Simulation summary

DFT (r2SCAN) gives Ag3PO4 (C2/c) a strongest infrared line of 969 cm-1, a strongest infrared line's intensity of 1021 km/mol, a total infrared intensity of 3854 km/mol and a highest polar longitudinal frequency of 1028 cm-1.
r2SCAN+U and PBEsol+U predicts that InCrF4 (#15) has a strongest infrared line of 509 cm-1, a strongest infrared line's intensity of 724 km/mol, a total infrared intensity of 2388 km/mol and a highest polar longitudinal frequency of 616 cm-1.
DFT (r2SCAN) gives NH4CsF2 (#62) a strongest infrared line of 2871 cm-1, a strongest infrared line's intensity of 1909 km/mol, a total infrared intensity of 7002 km/mol and a highest polar longitudinal frequency of 3269 cm-1.
r2SCAN and HSE06 predicts that MgNbF6 (#12) has a strongest infrared line of 554 cm-1, a strongest infrared line's intensity of 691 km/mol, a total infrared intensity of 2929 km/mol and a highest polar longitudinal frequency of 696 cm-1.
DFT (r2SCAN) gives Ba3In2O6 (I4/mmm) a strongest infrared line of 239 cm-1, a strongest infrared line's intensity of 1964 km/mol, a total infrared intensity of 7281 km/mol and a highest polar longitudinal frequency of 619 cm-1.
DFT (r2SCAN) gives Li5NbO5 (#15) a strongest infrared line of 661 cm-1, a strongest infrared line's intensity of 933 km/mol, a total infrared intensity of 7297 km/mol and a highest polar longitudinal frequency of 845 cm-1.
DFT (r2SCAN) predicts that CdGeN2 (cadmium germanium nitride) (#122) has a strongest infrared line of 553 cm-1, a strongest infrared line's intensity of 1627 km/mol, a total infrared intensity of 3866 km/mol and a highest polar longitudinal frequency of 809 cm-1.
DFT (r2SCAN) predicts that Mg2ScO2(BO3) (#55) has a strongest infrared line of 1234 cm-1, a strongest infrared line's intensity of 1375 km/mol, a total infrared intensity of 7431 km/mol and a highest polar longitudinal frequency of 1352 cm-1.
DFT (r2SCAN) gives LiGaRh4O8 (F-43m) a strongest infrared line of 496 cm-1, a strongest infrared line's intensity of 3180 km/mol, a total infrared intensity of 7481 km/mol and a highest polar longitudinal frequency of 637 cm-1.
r2SCAN+rVV10 and r2SCAN gives InSeF (#12) a strongest infrared line of 369 cm-1, a strongest infrared line's intensity of 367 km/mol, a total infrared intensity of 816 km/mol and a highest polar longitudinal frequency of 454 cm-1.
r2SCAN+U predicts that Y2Ni2O7 (#227) has a strongest infrared line of 564 cm-1, a strongest infrared line's intensity of 4639 km/mol, a total infrared intensity of 8433 km/mol and a highest polar longitudinal frequency of 637 cm-1.
r2SCAN+U and HSE06 gives NiGaO3 (#2) a strongest infrared line of 585 cm-1, a strongest infrared line's intensity of 829 km/mol, a total infrared intensity of 3180 km/mol and a highest polar longitudinal frequency of 715 cm-1.
DFT (r2SCAN) predicts that InAsO4 (Cmcm) has a strongest infrared line of 725 cm-1, a strongest infrared line's intensity of 924 km/mol, a total infrared intensity of 3591 km/mol and a highest polar longitudinal frequency of 940 cm-1.
DFT (r2SCAN) predicts that In4Sn3O12 (P1) has a strongest infrared line of 418 cm-1, a strongest infrared line's intensity of 1301 km/mol, a total infrared intensity of 13252 km/mol and a highest polar longitudinal frequency of 715 cm-1.
r2SCAN+rVV10 and r2SCAN gives 1T-PtS2 (P-3m1) a strongest infrared line of 310 cm-1, a strongest infrared line's intensity of 409 km/mol, a total infrared intensity of 409 km/mol and a highest polar longitudinal frequency of 328 cm-1.
DFT (r2SCAN) predicts that SrBiO3 (#12) has a strongest infrared line of 436 cm-1, a strongest infrared line's intensity of 886 km/mol, a total infrared intensity of 5136 km/mol and a highest polar longitudinal frequency of 562 cm-1.